With DFT (r2SCAN), we obtain for Ni migration by the interstitial mechanism in InGaAs2 (space group P-4m2) (ordered zinc-blende, charge +1, unpaired electrons: 1) (remark: The search reached its limit of time before it had tried every likely hop, so a lower path is likelier than usual) a barrier to migration along the (0 0 1) plane of 0.41 eV and a migration barrier ΔEm in all three dimensions (upper limit) of 0.52 eV.

With r2SCAN on a learned potential's paths, we obtain for Mg migration by the vacancy mechanism in corundum-type Mg4Ta2O9 (space group P-3c1) (charge: 2, path: the easiest) a diffusion barrier of 1.23 eV.

Calculations on diffusion of interstitial tantalum in ZnS (zinc-blende, charge state +4, unpaired electrons: 1) with DFT (r2SCAN) (remark: In r2SCAN a form with the displaced host atom further from the guest, or the host further rearranged, lies up to 0.2 eV below the lowest compact form; this method missed its lab check) yield a 3D migration barrier of 1.05 eV.

With RPA+ on r2SCAN's orbitals, we obtain for diffusion of interstitial chlorine in ZrO2 (tetragonal, charge state -1) (remark: The r2SCAN search in the smaller supercell gave a path whose top lies 0.7 eV above this path's highest saddle in that same cell; With this defect the whole of the smaller supercell can distort from the tetragonal structure, and fall in r2SCAN by 1.8 eV; The lowest form's or the saddle's largest moves, in the smaller cell and then in HSE06, add up to over 0.8 Å, so HSE06's value is less sure; this method missed its lab check) a hopping barrier within the (0 0 1) plane of 1.00 eV.

Calculations on diffusion of interstitial sulfur in BN (zinc-blende, charge state 0) with hybrid DFT (HSE06) (remark: this method missed its lab check) yield a 3D migration barrier of 4.88 eV.

With RPA+ on HSE06's orbitals, we obtain for vacancy-assisted diffusion of substitutional germanium on silicon sites in SiC (4H, charge state 0, unpaired electrons: 2) (remark: The program warned of gap_may_close and lost_moment; this method missed its lab check) a diffusion barrier (at least along [2 1 0]) of 5.25 eV.

With HSE06 on a learned potential's paths, we obtain for europium vacancy (Vac_Eu) diffusion in Eu4OBr6 (space group P6_3mc) (ion charge: 2, path: the easiest) a diffusion barrier of 1.77 eV.

With DFT (r2SCAN), we obtain for diffusion of interstitial manganese in GaP (space group F-43m) (zinc-blende, charge state +2, unpaired electrons: 5) a 3D migration barrier of 0.92 eV.

Calculations on Hf migration by the interstitial mechanism in LaAlO3 (space group R-3c) (rhombohedral, charge +2, unpaired electrons: 2) with hybrid DFT (HSE06) (remark: In HSE06 the form with 0 unpaired electrons is 0.05 eV lower, and its own barrier is 2.66 eV) yield a 3D migration barrier of 2.32 eV.

With RPA+ on r2SCAN's orbitals, we obtain for diffusion of interstitial silver in InGaZnO4 (ordered crystalline, charge state +1) (remark: this method missed its lab check) an energy barrier to migration along [0 1 0] of 0.34 eV.

With RPA+ on HSE06's orbitals, we obtain for Y migration by the vacancy mechanism in HfO2 (monoclinic, on Hf's site, paired with a vacancy of Hf, charge -5) (remark: The guest and the vacancy have formal charges of one sign, so they may repel, and be kept together only by the definition; this method missed its lab check) an energy barrier to migration along [0 0 1] of 2.63 eV.

Calculations on S migration by the interstitial mechanism in ZnTe (zinc-blende, charge -2) with RPA+ on r2SCAN's orbitals (remark: this method missed its lab check) yield a 3D migration barrier of 0.94 eV.

With DFT (r2SCAN), we obtain for vacancy-assisted diffusion of substitutional germanium on aluminum sites in AlAs (space group F-43m) (zinc-blende, charge state -2) a 3D migration barrier of 2.11 eV and an energy of the highest-lying transition state in which the impurity atom moves of 2.11 eV.

Calculations on Sb migration by the interstitial mechanism in Al2O3 (corundum, charge -1) with CCSD(T) embedded in RPA+ (remark: In r2SCAN a form with the displaced host atom further from the guest, or the host further rearranged, lies up to 0.2 eV below the lowest compact form; this method missed its lab check) yield a 3D migration barrier of 1.11 eV.

With hybrid DFT (HSE06), we obtain for diffusion of interstitial oxygen in YF3 (orthorhombic, charge state 0) (remark: In earlier runs, with structures that HSE06 relaxed itself, its barrier was 0.74 eV, so r2SCAN's may not suit this or the later methods; this method missed its lab check) a 3D migration barrier of 0.86 eV.

Calculations on diffusion of interstitial carbon in YOF (rhombohedral, charge state +4) with RPA+ on HSE06's orbitals (remark: In r2SCAN a form with the displaced host atom further from the guest, or the host further rearranged, lies up to 0.2 eV below the lowest compact form; In r2SCAN the search met a form with two or more host atoms on other elements' sites, 1.8 eV under the path's top; r2SCAN's value in the smaller cell, where this and the later corrections are taken, differs from the larger cell's by 0.26 eV; this method missed its lab check) yield a hopping barrier within the (0 0 1) plane of 1.44 eV.